DFT results

Within r2SCAN, Pt4Sc3Ge4 (Immm) is found to have an energy above hull of 57 meV/atom, a cohesive energy of 5.54 eV/atom, a states at Fermi level of 0.34 per eV per atom, an unenhanced Sommerfeld coefficient of 8.8 mJ/(mol K²), a density of 10.62 g/cm³ and a formation energy with spin-orbit coupling of -0.951 eV/atom.
Cu2Au3Al (Cmmm) was studied in r2SCAN, where its energy above hull equals 6 meV/atom, its cohesive energy equals 3.80 eV/atom, its states at Fermi level equals 0.27 per eV per atom, its unenhanced Sommerfeld coefficient equals 3.78 mJ/(mol K²), its density equals 13.82 g/cm³ and its formation energy with spin-orbit coupling equals -0.200 eV/atom.
Ni2Sc13 (P-1) was studied in r2SCAN, where its energy above hull equals 85 meV/atom, its cohesive energy equals 4.16 eV/atom, its states at Fermi level equals 0.96 per eV per atom, its unenhanced Sommerfeld coefficient equals 33.9 mJ/(mol K²) and its density equals 3.45 g/cm³.
Within r2SCAN, Ti3Co2Ir (P4/mmm) is found to have an energy above hull of 24 meV/atom, a cohesive energy of 5.71 eV/atom, a states at Fermi level of 0.65 per eV per atom, an unenhanced Sommerfeld coefficient of 9.12 mJ/(mol K²), a density of 9.05 g/cm³ and a formation energy with spin-orbit coupling of -0.600 eV/atom.
MgZrAs2 (R-3m) was studied in r2SCAN, where its energy above hull equals 35 meV/atom, its cohesive energy equals 4.26 eV/atom, its states at Fermi level equals 0.17 per eV per atom, its unenhanced Sommerfeld coefficient equals 1.56 mJ/(mol K²) and its density equals 5.29 g/cm³.
Within r2SCAN, InPd4Mg2Y (R-3m) is found to have an energy above hull of 58 meV/atom, a cohesive energy of 4.03 eV/atom, a states at Fermi level of 0.38 per eV per atom, an unenhanced Sommerfeld coefficient of 7.20 mJ/(mol K²) and a density of 7.95 g/cm³.
Within r2SCAN, IrRh15Fe4 (P4/mmm) is found to have an energy above hull of 21 meV/atom, a cohesive energy of 5.45 eV/atom, a states at Fermi level of 0.87 per eV per atom, an unenhanced Sommerfeld coefficient of 41.2 mJ/(mol K²), a density of 12 g/cm³ and a formation energy with spin-orbit coupling of -0.086 eV/atom.
Within r2SCAN, Ni4FeTi5 (P4/mmm) is found to have an energy above hull of 49 meV/atom, a cohesive energy of 4.99 eV/atom, a states at Fermi level of 0.80 per eV per atom, an unenhanced Sommerfeld coefficient of 18.8 mJ/(mol K²) and a density of 6.59 g/cm³.
Within r2SCAN, GaPtO2 (R-3m) is found to have an energy above hull of 32 meV/atom, a cohesive energy of 4.95 eV/atom, a states at Fermi level of 0.12 per eV per atom, an unenhanced Sommerfeld coefficient of 1.08 mJ/(mol K²), a density of 11 g/cm³ and a formation energy with spin-orbit coupling of -1.393 eV/atom.
Within r2SCAN, Sn8MnLa4 (Pmm2) is found to have an energy above hull of 28 meV/atom, a cohesive energy of 4.13 eV/atom, a states at Fermi level of 0.40 per eV per atom, an unenhanced Sommerfeld coefficient of 12.1 mJ/(mol K²), a density of 6.90 g/cm³ and a formation energy with spin-orbit coupling of -0.673 eV/atom.
Within r2SCAN, LaAg2GaGe (P4/nmm) is found to have an energy above hull of 54 meV/atom, a cohesive energy of 3.74 eV/atom, a states at Fermi level of 0.37 per eV per atom, an unenhanced Sommerfeld coefficient of 4.30 mJ/(mol K²) and a density of 7.84 g/cm³.
Within r2SCAN, TlHf2C (P63/mmc) is found to have an energy above hull of 0.0 meV/atom, a cohesive energy of 6.33 eV/atom, a states at Fermi level of 0.23 per eV per atom, an unenhanced Sommerfeld coefficient of 2.20 mJ/(mol K²), a density of 13.41 g/cm³ and a formation energy with spin-orbit coupling of -0.747 eV/atom. Measurements on it find a density of 13.65 g/cm³ (M2AX (211 MAX phase), theoretical density from lattice parameters).